Simulation summary

According to HSE06 hybrid DFT, LiCrVO4 (Imma) has a size of the largest magnetic moment inside any chromium atomic sphere of 2.43 Bohr magnetons and a size of the largest magnetic moment inside any vanadium atomic sphere of 0.79 Bohr magnetons. At the r2SCAN meta-GGA level, Er2Ni2Sn (P4/mbm) shows a real dielectric function ε1(633 nm) of -2.3 and an optical dielectric constant (imaginary part, 633 nm) of 19. At the r2SCAN+rVV10 level, germanium monoxide (Imm2) shows an electric field gradient Vzz at Ge of -16.8 ×10²¹ V/m², a η of the EFG at Ge of 0.25, an absolute value of eQV_zz/h at the germanium nucleus of 79.5 MHz, a highest NQR transition frequency for Ge of 13.2 MHz, an electric field gradient Vzz at O of -8.62 ×10²¹ V/m² and a η of the EFG at O of 0.18. According to r2SCAN meta-GGA, TiCo2In (Fm-3m) (remark: doubtful) has a lowest Γ-point phonon frequency excluding acoustic modes (imaginary reported as negative) of 200.8 cm-1.